| Crystal | Space group | System | Method | Remark | Result |
|---|---|---|---|---|---|
| GaCo3C | Pm-3m | - | PBEsol | - | net spin moment 0.00 μB per atom |
| zinc-blende ZnS | - | negative charge carriers (e⁻) | HSE06 with spin–orbit coupling | - | S (900 K, doping 1e+20 cm⁻³) -89 μV K⁻¹ |
| Pt3TeSe5 | - | antimony on the tellurium site (SbTe) in a sheet, 1 of 4 replaced | PBEsol | doubtful | electron work function 5.54 eV |
| Ag4RhCa5 | P4/mmm | - | r2SCAN | - | reflectance at 450 nm 60 %; reflectance at 550 nm 66 %; reflectance at 633 nm 68 %; reflectance at 650 nm 69 % |
| ferroelectric orthorhombic HfO2 | - | oxygen–titanium complex (O(i)–Ti(Hf)) | PBE0 | - | (2+/0) charge transition level above the VBM 1.43 eV; (0/2−) charge transition level above the VBM 2.82 eV; (2−/3−) charge transition level above the VBM 4.44 eV; (3−/4−) charge transition level above the VBM 5.88 eV |
| FeSi-type CrSi | - | - | r2SCAN | - | incompressibility 159 GPa |
| H3S2 | P1 | - | r2SCAN+rVV10 | - | energy above the ground-state hull 27 meV/atom; cohesive energy 2.76 eV per atom; density 1.51 g/cm³ |
| AuLaGe | P-6m2 | - | r2SCAN | - | imaginary part of the dielectric constant due to interband transitions at 0.5 eV 14; imaginary part of the dielectric constant due to interband transitions at 0.75 eV 15; imaginary part of the dielectric constant due to interband transitions at 1 eV 26; imaginary part of the dielectric constant due to interband transitions at 1.25 eV 40; imaginary part of the dielectric constant due to interband transitions at 1.5 eV 21; imaginary part of the dielectric constant due to interband transitions at 2 eV 11 |
| W2YSi2 | I4/mmm | - | r2SCAN | - | imaginary part of the dielectric constant due to interband transitions at 0.5 eV 64; imaginary part of the dielectric constant due to interband transitions at 0.75 eV 41; imaginary part of the dielectric constant due to interband transitions at 1 eV 19; imaginary part of the dielectric constant due to interband transitions at 1.25 eV 19; imaginary part of the dielectric constant due to interband transitions at 1.5 eV 16; imaginary part of the dielectric constant due to interband transitions at 2 eV 18 |
| Mo4Ag12O17 | P2/m | - | r2SCAN | - | net spin moment 0.00 μB per atom |
| Ta2W3Si10 | C2/m | - | WC | doubtful: it includes the strain energy of another functional's geometry | ΔEf -0.43 eV per atom |
| Mo5NbTi2 | I4/mmm | - | mBEEF | - | mean density of states in a window of roughly ±0.4 eV centred on EF 0.952 states/eV per atom |
| WAlSi | Fdd2 | - | r2SCAN | - | incompressibility 205 GPa |
| MnGe2O6 | P42/mnm | temperature: 300, grain: 20 | Boltzmann equation in r2SCAN | without scattering by spins | average κL at 300 K (BTE, r2SCAN) 35.66 W m-1 K-1; κ_lat along the lowest-conductivity axis (T = 300 K, BTE, r²SCAN) 31.45 W m-1 K-1; ratio of maximum to minimum directional lattice thermal conductivity at 300 K from the Boltzmann transport equation with the r2SCAN functional 1.40; direction-averaged κL (r2SCAN, 300 K, 20 nm grains) 10.1 W m-1 K-1 |
| AgScSrSeTe2 | Cmcm | (110) facet, slab thickness = 8.1 Å | r2SCAN+D3(BJ)-ATM | - | surface ionization energy 5.03 eV |
| C | Fd-3m | Al on C's site | HSE06 | - | E_ZPL (electron capture, initial charge 0) 4.32 eV; mean phonon energy ħω for electron capture at q = 0 146 meV |